Task: estimate the r²SCAN+rVV10 result for rhombohedral TlBiS₂ (space group R-3m).
Answer: volume of the unit cell (hexagonal axes, Z = 3) 321.0 Å³

Q: What does HSE give for AlIn3N4 (space group Amm2)?
A: The unit cell volume is 235.2 Å³ and the number of formula units Z is 2.

Task: estimate the GFN1-xTB (tight binding) result for tetragonal SnGe₇C₂ (space group I-4m2).
Answer: unit-cell volume 400.7 Å³, number of formula units Z 2 and volume per atom 20.03 Å³

Q: What does GGA-PBEsol give for monoclinic InHfTi₂N₄ (space group P2/m)?
A: The volume of the unit cell is 85.53 Å³ and the number of formula units Z is 1.